Simulation summary

Ca2Pt2Pd2P3 in I-4m2
functional: DFT-HSE06
average DOS within approximately ±0.2 eV of the Fermi level: 0.234 states/eV per atom

Sr3SnSe4 in Cmmm
functional: DFT-PBEsol
directional harmonic mean hole mass ⟨1/m_h*⟩⁻¹: 0.664 mₑ
Voigt–Reuss–Hill shear modulus: 27.74 GPa
Young's modulus E in the Hill approximation: 69.71 GPa
Poisson's ratio (Hill): 0.256
aggregate compressional wave velocity V_P: 4.134 km s⁻¹

CoNi2Zn3 in P4/mmm
functional: DFT-HSE06
lowest Γ-point phonon frequency excluding acoustic modes (imaginary reported as negative): 128.5 cm^-1

Se30Ge29As26Te15 glass
functional: r²SCAN+rVV10
remark: a learned potential made the glass
mass density (ρ): 4.798 g/cm³
E: 23.021 GPa
CN_avg: 2.840
average nearest-neighbor bond length: 2.490 Å
formation energy per atom: -0.032 eV atom⁻¹

CsLiI2 in Immm
functional: DFT-PBEsol
ΔE_f: -1.55 eV atom⁻¹

ZrPdCuAl in P-6m2
functional: DFT-r2SCAN
ω_p: 3.53 eV
rms Fermi velocity ⟨v_F²⟩^(1/2): 3.46 ×10⁵ m/s
ρ_0 × λ: 15.5 ×10⁻¹⁶ Ω m²
minimum unscreened plasma frequency: 2.44 eV
largest intraband plasma frequency: 3.96 eV
best-axis ρλ: 13.3 ×10⁻¹⁶ Ω m²

La3Mg3Pd2Au in P-62m
functional: DFT-r2SCAN
small-sphere absorption in water over the 400–700 nm range: 24 μm²/μm³
small-sphere absorption in water over the 700–1350 nm range: 5.4 μm²/μm³

BaSr5Te6 in C2/m, hole-type charge carriers
functional: HSE06 + SOC
thermopower at 300 K for a doping level of 1e+18 cm⁻³: 460 μV/K
thermopower at 300 K for a doping level of 1e+19 cm⁻³: 266 μV/K
thermopower at 300 K for a doping level of 1e+20 cm⁻³: 104 μV/K
thermopower at 300 K for a doping level of 1e+21 cm⁻³: 28 μV/K

WRu2Ir in Cmcm
functional: DFT-r2SCAN
DOS at E_F: 0.65 per eV per atom

TiSi in Cmmm, Zr substituting for Ti, 1 in 16
functional: DFT-r2SCAN
average DOS within approximately ±0.4 eV of the Fermi level: 0.550 states/eV per atom

CsYIn2Br6 in R3, Br-site S (site 1 of 2), 1 in 18
functional: DFT-PBEsol
computed largest E_g near the Fermi energy: 1.752 eV
computed highest occupied to lowest unoccupied eigenvalue gap: 0.118 eV

MnHfO4 in P2/c, at 600 K
functional: r²SCAN+U
intragranular κ_lat along the a axis (grain size 100 nm): 2.5 W/(m K)
b-axis lattice thermal conductivity of a single 100 nm grain: 1.6 W/(m K)
c-axis κ_ph within one 100 nm crystallite: 2.5 W/(m K)

HgZn3O4 in Pmn2_1
functional: GW (G0W0 from HSE06)
quasiparticle renormalization factor Z at the VBM: 0.76
quasiparticle renormalization factor Z at the CBM: 0.82

Zr3Pt3Zn2Al in Amm2
functional: DFT-r2SCAN
stiffness coefficient c44: 58.5 GPa
stiffness coefficient c55: 76.6 GPa
stiffness coefficient c66: 77.8 GPa

TlAu2Sb in Pm
functional: SevenNet-0 (machine-learned potential)
remark: without LO-TO splitting
ω_max(Γ): 98 cm^-1

Hg2Mn3O8 in C2/m
functional: r²SCAN+U
mass-specific isochoric heat capacity at 298 K: 0.350 J g⁻¹ K⁻¹

Eu2Ti2O7 in Fd-3m
functional: DFT-r2SCAN
formation energy relative to the convex hull: 0.0 meV atom⁻¹
atomization energy per atom: 6.40 eV atom⁻¹
calculated density: 6.40 g/cm³
expt.: density 6510 kg/m³

ZnInAsSe in R3m
functional: r²SCAN+rVV10
κ_L along the highest-κ direction at 300 K (r2SCAN, BTE): 10.60 W/(m K)

V2MoCr in Fm-3m
functional: DFT-PBEsol
mean atomic volume: 13.0 Å^3/atom

Rb3Ag2Cl5 in Immm
functional: r²SCAN+rVV10
V_zz at the Ag nucleus: 5.48 ×10²¹ V/m²
η of the EFG at Ag: 0.93

SrCuTeF in P4/nmm, F vacancy
functional: r²SCAN with HSE06 band edges
number of unpaired spins in charge state +1: 0.00
number of unpaired spins in charge state 0: 1
number of unpaired spins in charge state -1: 0.00

SrZnSbBr in R-3m
functional: r²SCAN+rVV10
exfoliation energy: 12.0 meV/Å²
E_exf per atom: 26 meV atom⁻¹
ionisation energy of the monolayer: 4.75 eV
monolayer electron affinity: 4.40 eV

Zr2Pt in Pnma
functional: DFT-r2SCAN
DOS at E_F: 0.77 per eV per atom

HfZrSi2 in P2_1/m
functional: DFT-r2SCAN
number of electrons in occupied 5d states per Hf atom: 3.3
band center ε_5d − E_F of occupied Hf states: -2.64 eV
number of electrons in occupied 4d states per Zr atom: 3.3
band center ε_4d − E_F of occupied Zr states: -2.48 eV
number of electrons in occupied 3p states per Si atom: 2.9
band center ε_3p − E_F of occupied Si states: -3.95 eV